DFT results

compound	symmetry	method	interband ε2 (0.5 eV)	interband ε2 (0.75 eV)	interband ε2 (1 eV)	interband ε2 (1.25 eV)	interband ε2 (1.5 eV)	interband ε2 (2 eV)
B2Cr2Sc	I4/mmm	DFT (r2SCAN)	19	30	34	30	27	29